DFT results

r2SCAN predicts that Ta2PdPt (Cmmm) has a mean Bader charge (Ta) of 1.05 e, a mean Bader charge (Pd) of -0.83 e and a mean Bader charge (Pt) of -1.28 e.
r2SCAN predicts that Gd(TeO<sub>3</sub>)F (P2<sub>1</sub>/m) has a mean Bader charge (Gd) of 2.30 e, a mean Bader charge (Te) of 2.34 e, a mean Bader charge (O) of -1.27 e and a mean Bader charge (F) of -0.81 e.
r2SCAN gives BaTl<sub>3</sub> (Cmcm) a mean Bader charge (Ba) of 1.21 e and a mean Bader charge (Tl) of -0.40 e.
r2SCAN predicts that NiIr<sub>3</sub> (Imm2) has a mean Bader charge (Ni) of 0.41 e and a mean Bader charge (Ir) of -0.14 e.
r2SCAN predicts that BaPd<sub>3</sub>Sn<sub>2</sub> (P6/mmm) has a mean Bader charge (Ba) of 1.31 e, a mean Bader charge (Pd) of -0.64 e and a mean Bader charge (Sn) of 0.30 e.
r2SCAN predicts that SrMgCu<sub>2</sub>Ga<sub>2</sub> (P-3m1) has a mean Bader charge (Sr) of 1.39 e, a mean Bader charge (Mg) of 1.59 e, a mean Bader charge (Cu) of -0.83 e and a mean Bader charge (Ga) of -0.66 e.
r2SCAN predicts that EuAcMg<sub>2</sub> (P4/mmm) has a mean Bader charge (Eu) of 0.87 e, a mean Bader charge (Ac) of 0.59 e and a mean Bader charge (Mg) of -0.73 e.
r2SCAN gives Fr<sub>2</sub>ZnF<sub>4</sub> (I4/mmm) a mean Bader charge (Fr) of 0.92 e, a mean Bader charge (Zn) of 1.49 e and a mean Bader charge (F) of -0.83 e.
r2SCAN gives PdAg2Au4 (Cmmm) a mean Bader charge (Pd) of 0.07 e, a mean Bader charge (Ag) of 0.12 e and a mean Bader charge (Au) of -0.07 e.
r2SCAN predicts that Ta5VRu6 (Immm) has a mean Bader charge (Ta) of 1.24 e, a mean Bader charge (V) of 0.92 e and a mean Bader charge (Ru) of -1.19 e.
r2SCAN predicts that Y<sub>8</sub>C<sub>3</sub>NSe<sub>4</sub> (R-3m) has a mean Bader charge (Y) of 1.84 e, a mean Bader charge (C) of -2.32 e, a mean Bader charge (N) of -2.01 e and a mean Bader charge (Se) of -1.44 e.
r2SCAN predicts that Ca3TiNb3N8 (R-3m) has a mean Bader charge (Ca) of 1.43 e, a mean Bader charge (Ti) of 2.03 e, a mean Bader charge (Nb) of 2.35 e and a mean Bader charge (N) of -1.67 e.
r2SCAN+rVV10 gives LaGa2Br5 (C2/c) a mean Bader charge (La) of 2.01 e, a mean Bader charge (Ga) of 0.66 e and a mean Bader charge (Br) of -0.67 e.
r2SCAN gives BaPt<sub>4</sub>P<sub>6</sub> (C2/c) a mean Bader charge (Ba) of 1.34 e, a mean Bader charge (Pt) of -0.33 e and a mean Bader charge (P) of -0.01 e.
r2SCAN predicts that Sn<sub>2</sub>B<sub>2</sub>O<sub>5</sub> (P1) has a mean Bader charge (Sn) of 1.43 e, a mean Bader charge (B) of 2.43 e and a mean Bader charge (O) of -1.54 e.
r2SCAN predicts that LiGdW<sub>2</sub>O<sub>8</sub> (P-1) has a mean Bader charge (Li) of 0.91 e, a mean Bader charge (Gd) of 2.30 e, a mean Bader charge (W) of 3.08 e and a mean Bader charge (O) of -1.17 e.
r2SCAN+rVV10 predicts that C<sub>12</sub>H<sub>12</sub>I<sub>2</sub>N<sub>2</sub>Zn (C2/c) has a mean Bader charge (N) of -1.35 e, a mean Bader charge (H) of 0.07 e, a mean Bader charge (Zn) of 0.98 e, a mean Bader charge (C) of 0.16 e and a mean Bader charge (I) of -0.54 e.
r2SCAN gives Th<sub>6</sub>AsP<sub>2</sub>S<sub>3</sub> (C2/m) a mean Bader charge (Th) of 1.81 e, a mean Bader charge (As) of -1.85 e, a mean Bader charge (P) of -2.00 e and a mean Bader charge (S) of -1.66 e.
r2SCAN+rVV10 gives La<sub>3</sub>Ge<sub>3</sub>Br<sub>2</sub> (C2/m) a mean Bader charge (La) of 1.54 e, a mean Bader charge (Ge) of -1.03 e and a mean Bader charge (Br) of -0.76 e.
r2SCAN+rVV10 gives GeCl<sub>4</sub> (P2<sub>1</sub>/c) a mean Bader charge (Ge) of 1.96 e and a mean Bader charge (Cl) of -0.49 e.
r2SCAN gives Ca2NiSi3 (Fmmm) a mean Bader charge (Ca) of 1.41 e, a mean Bader charge (Ni) of -0.85 e and a mean Bader charge (Si) of -0.65 e.
r2SCAN+rVV10 predicts that SnSbTeSe<sub>2</sub> (P2<sub>1</sub>/m) has a mean Bader charge (Sn) of 0.99 e, a mean Bader charge (Sb) of 0.82 e, a mean Bader charge (Te) of -0.44 e and a mean Bader charge (Se) of -0.68 e.
r2SCAN predicts that CsNa<sub>2</sub>Ge<sub>17</sub> (Fd-3m) has a mean Bader charge (Cs) of 0.78 e, a mean Bader charge (Na) of 0.83 e and a mean Bader charge (Ge) of -0.14 e.
r2SCAN+rVV10 predicts that K<sub>2</sub>AgPbBr<sub>6</sub> (P2<sub>1</sub>/c) has a mean Bader charge (K) of 0.86 e, a mean Bader charge (Ag) of 0.62 e, a mean Bader charge (Pb) of 1.22 e and a mean Bader charge (Br) of -0.59 e.
r2SCAN+rVV10 predicts that Rb2Cd2PdBr8 (C2/m) has a mean Bader charge (Rb) of 0.85 e, a mean Bader charge (Cd) of 1.08 e, a mean Bader charge (Pd) of 0.44 e and a mean Bader charge (Br) of -0.54 e.
r2SCAN predicts that V<sub>4</sub>AuGeC<sub>2</sub> (P-6m2) has a mean Bader charge (V) of 1.31 e, a mean Bader charge (Au) of -0.86 e, a mean Bader charge (Ge) of -0.78 e and a mean Bader charge (C) of -1.81 e.
r2SCAN predicts that Y<sub>3</sub>Pd<sub>2</sub>Ag<sub>3</sub> (P-62m) has a mean Bader charge (Y) of 1.71 e, a mean Bader charge (Pd) of -1.47 e and a mean Bader charge (Ag) of -0.73 e.
r2SCAN gives Ti<sub>6</sub>CoRh<sub>5</sub> (Cmmm) a mean Bader charge (Ti) of 1.42 e, a mean Bader charge (Co) of -0.87 e and a mean Bader charge (Rh) of -1.53 e.
r2SCAN predicts that K<sub>2</sub>RhN<sub>2</sub> (P-3m1) has a mean Bader charge (K) of 0.78 e, a mean Bader charge (Rh) of -0.26 e and a mean Bader charge (N) of -0.65 e.
r2SCAN+rVV10 predicts that CaLaTe<sub>2</sub> (P4/mmm) has a mean Bader charge (Ca) of 1.44 e, a mean Bader charge (La) of 1.54 e and a mean Bader charge (Te) of -1.49 e.
r2SCAN+U gives Pr<sub>2</sub>Cu<sub>2</sub>O<sub>5</sub> (Pbam) a mean Bader charge (Pr) of 2.19 e, a mean Bader charge (Cu) of 1.09 e and a mean Bader charge (O) of -1.31 e.
r2SCAN+rVV10 predicts that Pt<sub>3</sub>Au<sub>3</sub>Te<sub>8</sub> (R-3m) has a mean Bader charge (Pt) of -0.39 e, a mean Bader charge (Au) of -0.30 e and a mean Bader charge (Te) of 0.26 e.